Ti2SrBaO6 (P4mm) | PW91 | cell volume V (10 atoms): 126.8 Å³
Al4InGaP4As2 (Cm) | PBEsol | conventional cell volume (24 atoms): 527.4 Å³ | volume per atom: 21.97 Å³